crystal; space group; method; result
KInCu₂O₄; Amm2, #38; SevenNet-0 (machine-learned potential); volume of the conventional unit cell (Z = 2) 216.6 Å³
AgAsCO; P2₁/m, #11; LDA; "volume of the conventional unit cell 150.0 Å³; number of formula units Z 2; volume per atom 18.75 Å³"
Ti₂WCu₆; P6/mmm, #191; EAM (force field); "volume of the conventional unit cell 124.6 Å³; number of formula units Z 1; volume per atom 13.85 Å³"
SnBiSe₃; R-3, #148; r²SCAN+D3(BJ); volume of the conventional unit cell (hexagonal axes, Z = 6) 880.7 Å³
Sr₂Pt₂Sn; Immm, #71; PET-OMat-S (machine-learned potential); "volume of the conventional unit cell 257.7 Å³; number of formula units Z 2; volume per atom 25.77 Å³"
InS; P6₃/mmc, #194; r2SCAN; "volume of the conventional unit cell (8 atoms) 220.1 Å³; volume per atom 27.51 Å³"
fluorite-type PtSn₂; -; rev-vdW-DF2; volume of the conventional unit cell (12 atoms) 288.0 Å³
Al₂BN₃; P3m1, #156; r2SCAN; "volume of the conventional unit cell 107.7 Å³; number of atoms in the cell 12; volume per atom 8.978 Å³"
Fe₅Co₂Ni; I4/mmm, #139; r2SCAN; "volume of the conventional unit cell 184.3 Å³; number of atoms in the cell 16"
hexagonal TaSi₂; -; PET-MAD-S 1.6 (machine-learned potential); "volume of the conventional unit cell 128.0 Å³; number of formula units Z 3"
Zr₄Pt₃NiGe₄; R3m, #160; PET-OMat-S (machine-learned potential); volume of the conventional unit cell (hexagonal axes, 36 atoms) 692.0 Å³
PbGaAlS₄; P4/nbm, #125; HSE06; volume of the conventional unit cell (Z = 2) 329.9 Å³